- VWN in P31m, No. 157: r2SCAN volume of the unit cell (Z = 3) 102.0 Å³
- Al4As2PSb in Pm, No. 6: GFN1-xTB (tight binding) volume of the unit cell 178.2 Å³, number of atoms in the cell 8
- Mg3ZnO4 in Pm-3m, No. 221: revTPSS unit cell volume 76.33 Å³, number of formula units Z 1, volume per atom 9.541 Å³
- Sn5Te7 in C2/m, No. 12: PBEsol cell volume V (Z = 2) 750.7 Å³